| compound | symmetry | system | lab value | theory | MLIP harmonic C_V(298 K) [J/(mol K)] |
|---|---|---|---|---|---|
| WAsO4 | C2/m, monoclinic | - | - | PET-MAD, harmonic, at constant volume, on a structure that the potential relaxed and DFT didn't | 114.6 |
| BaYNiO4 | Pnma, orthorhombic | - | - | PET-OMat, harmonic, at constant volume, on a structure that the potential relaxed and DFT didn't | 149.8 |
| Ir2OsTe6 | Pnma, orthorhombic | element: Te | - | a learned potential, harmonic, at constant volume, on a structure that the potential relaxed and DFT didn't | 214.2 |
| GdZrO4 | C2/m, monoclinic | - | - | PET-OMat, harmonic, at constant volume, on a structure that the potential relaxed and DFT didn't | 118.8 |
| Mo3Al4B2 | P2/c, monoclinic | - | - | PET-OMat, harmonic, at constant volume, on a structure that the potential relaxed and DFT didn't | 182.7 |
| CaTi2NbIn2 | P4/mmm, tetragonal | - | - | a learned potential, harmonic, at constant volume, without any electrons' part, on a structure that the potential relaxed and DFT didn't | 142.2 |
| SrAgNbO4 | C2/c, monoclinic | - | - | PET-MAD, harmonic, at constant volume, on a structure that the potential relaxed and DFT didn't | 141.4 |
| Ti5W3In2 | P4/mmm, tetragonal | - | - | PET-OMat, harmonic, at constant volume, on a structure that the potential relaxed and DFT didn't | 235 |
| BaY3InSi2 | Pm, monoclinic | - | - | PET-OMat, harmonic, at constant volume, on a structure that the potential relaxed and DFT didn't | 166.6 |
| SrScRhS4 | P21/m, monoclinic | - | - | PET-MAD, harmonic, at constant volume, on a structure that the potential relaxed and DFT didn't | 158.2 |
| LaNbS4 | P2/c, monoclinic | - | - | PET-MAD, harmonic, at constant volume, on a structure that the potential relaxed and DFT didn't | 136.2 |
| Ir3Pt2P2 | Cmcm | - | - | PET-MAD, harmonic, at constant volume, on a structure that the potential relaxed and DFT didn't | 160.3 |
| magnesium dititanate (MgTi2O5) | C2/c, monoclinic | - | MgTi2O5 (Cmcm): heat capacity = 147 J/(mol K) (298.15 K) | a learned potential, harmonic, at constant volume, without any electrons' part, on a structure that the potential relaxed and DFT didn't | 144.0 |
| Zr2PtSb4 | P21/m, monoclinic | - | - | PET-MAD, harmonic, at constant volume, on a structure that the potential relaxed and DFT didn't | 168.7 |
| HgTl2O | R3m, rhombohedral | element: Hg | - | a learned potential, harmonic, at constant volume, without any electrons' part, on a structure that the potential relaxed and DFT didn't | 97.2 |
| SnSi2O5 | C2, monoclinic | - | - | PET-MAD, harmonic, at constant volume, on a structure that the potential relaxed and DFT didn't | 133.6 |
| holmium hexaboride (HoB6) | Pm-3m, cubic | element: Ho | - | a learned potential, harmonic, at constant volume, without any electrons' part, on a structure that the potential relaxed and DFT didn't | 94.5 |
| InNbO3 | Pca21, orthorhombic | - | - | PET-MAD, harmonic, at constant volume, on a structure that the potential relaxed and DFT didn't | 101.5 |
| Na6Fe3P4O16 | P21/c, monoclinic | - | - | a learned potential, harmonic, at constant volume, without any electrons' part, on a structure that the potential relaxed and DFT didn't | 510 |
| Ba3Zn4 | Immm | - | - | a learned potential, harmonic, at constant volume, without any electrons' part, on a structure that the potential relaxed and DFT didn't | 172.2 |
| Ag2SnSeS2 | Cmc21, orthorhombic | element: Ag | - | a learned potential, harmonic, at constant volume, without any electrons' part, on a structure that the potential relaxed and DFT didn't | 139.8 |
| johachidolite (CaAlB3O7) | - | - | - | a learned potential, harmonic, at constant volume, without any electrons' part, on a structure that the potential relaxed and DFT didn't | 161 |
| Sr3Cu2O4 | Cmcm, orthorhombic | - | - | PET-OMat, harmonic, at constant volume, on a structure that the potential relaxed and DFT didn't | 200.7 |
| CoHfSnO6 | P321, trigonal | - | - | PET-OMat, harmonic, at constant volume, on a structure that the potential relaxed and DFT didn't | 170.1 |